Computed values

1. Ta₄CN₃ (Pm3̄m): DFT (r2SCAN) states at the Fermi level 0.39 per eV per atom
2. Mn₂Sc₃Si₃ (Cmcm): DFT (r2SCAN) states at the Fermi level 0.61 per eV per atom
3. Ga₇NiLa₂ (P4mm): DFT (r2SCAN) states at the Fermi level 0.22 per eV per atom
4. hcp lutetium: DFT (r2SCAN) states at the Fermi level 0.81 per eV per atom